## Mn2ScO4H [P2/c]
r2SCAN+rVV10 results
calculated VBM–CBM gap: 1.93 eV

## SnSe2, sheet, two layers, turned 180°, Se over Se
PBE+D3(BJ) results
ionization potential: 5.93 eV

## AlAs5Ga4 [R3m, No. 160]
HSE06 results
calculated VBM–CBM gap: 1.51 eV
experiment: Al0.2Ga0.8As (alloy, F-43m): band gap = 1.76 eV (film, low temperature, -400 mV bias, photocurrent onset)

## CrHMnO4 [P2_1, No. 4]
r2SCAN+rVV10 results
crystal density: 4.94 g/cm^3
energy above the convex hull of competing phases: 26 meV/atom
atomization energy per atom: 4.99 eV/atom

## B4Hf3Hg [P-6m2, No. 187]
PBEsol results
electrical resistivity due to phonon scattering at 300 K along the least resistive direction, with spin-orbit interaction: 8.42 μΩ·cm
electrical resistivity anisotropy ratio (max/min) including spin-orbit coupling: 9.51
ρph(77 K) from Ziman's formula (SOC included): 1.90 μΩ·cm
temperature coefficient of the phonon-limited resistivity at 300 K with spin-orbit coupling: 0.393 % per K
Drude electron collision time at 300 K with spin-orbit effects included: 23.8 fs
ħω_p (PBEsol+SOC): 4.14 eV

## chalcopyrite As2GeZn [I-42d, No. 122]
PBEsol results
calculated VBM–CBM gap: 0.15 eV
experiment: band gap = 1.16 eV (thermal gap, extrapolated to 0 K, conductivity)

## AsCa3N [P6_3/mmc, No. 194]
r2SCAN+rVV10 results
remark: without LO-TO splitting
highest Γ-point phonon frequency: 647 cm-1

## CoPtI6 [C2]
r2SCAN+U+rVV10 results
maximum local magnetic moment: 2.60 μ_B
spontaneous magnetization: 0.00 T
energy change from FM to the most stable non-FM ordering: -2.3 meV per magnetic atom

## Ba2SnTl3 [P3m1, No. 156]
r2SCAN results
crystal density: 7.67 g/cm^3
energy above the convex hull of competing phases: 31 meV/atom
atomization energy per atom: 2.80 eV/atom
electronic DOS g(EF): 0.60 per eV per atom

## BaCl2F2Pb [P4mm, No. 99]
HSE06 results
calculated minimum direct band gap: 5.35 eV

## Fe4N3 [R-3m, No. 166]
r2SCAN results
total magnetic moment per atom: 0.00 μB per atom

## Be2N3V [P-3m1, No. 164]
r2SCAN+rVV10 results
crystal density: 3.84 g/cm^3
energy above the convex hull of competing phases: 159 meV/atom
atomization energy per atom: 5.54 eV/atom
electronic DOS g(EF): 0.07 per eV per atom

## Mn3MoO6 [R3]
r2SCAN results
crystal density: 5.36 g/cm^3
energy above the convex hull of competing phases: 59 meV/atom
atomization energy per atom: 5.28 eV/atom

## AgK2NbO4 [Amm2, No. 38]
r2SCAN results
static k value: 26.5

## AlBMo MAB phase [Cmcm, No. 63]
r2SCAN results
total magnetic moment per atom: 0.00 μB per atom

## Ga2AlN3 [P3m1]
PBE results
reciprocal of the direction-averaged inverse hole effective mass: 0.467 m_0